DFT results

Task: estimate the Boltzmann equation in r2SCAN result for trigonal CuZn₃RhO₅ in No. 156 (temperature: 300).
Answer: κl,avg at T = 300 K (r²SCAN) 23.9 W/m·K, lattice thermal conductivity along the least conductive direction at 300 K (BTE, r2SCAN) 10.28 W/m·K, κph anisotropy ratio (max/min, 300 K, r2SCAN-BTE) 2.99, mean relative phonon linewidth at 300 K (BTE, r2SCAN) 0.7 % and ratio of coherence conductivity κc to total lattice thermal conductivity κL at 300 K (BTE with the r2SCAN functional) 1 %